half-Heusler TiPdSn was studied in HSE06, where its calculated electronic band gap equals 0.74 eV.

Within HSE06, CsTl2SeF (space group P2_1/m) is found to have a calculated electronic band gap of 1.47 eV.

Bi3O2S3 (space group C2/m) was studied in HSE06, where its calculated electronic band gap equals 0.93 eV.

Within HSE06, GdIr3Pt2 (space group Cmmm) is found to have a calculated electronic band gap of 0.00 eV.

the ordered Mg0.2Hg0.4Zn0.4Te(11-20) surface (space group R3m) (4.5 Å film) was studied in MS0, where its calculated electronic band gap equals 2.03 eV.

Within HSE06, VCo2Pb (space group I4/mmm) (on the lattice of VCo2Ge) is found to have a calculated electronic band gap of 0.00 eV.

Ba16Sr7CuU8O48 (space group P-1) was studied in HSE06, where its calculated electronic band gap equals 3.15 eV.

CaSnTe2 (space group P1) was studied in HSE06, where its calculated electronic band gap equals 0.41 eV.